A carbon substitutional on phosphorus adjacent to an oxygen substitutional on phosphorus in InP was studied in r2SCAN meta-GGA, where its lowest energy found relative to the nearest pair (charge 0, 5.91 Å apart) equals 0.19 eV.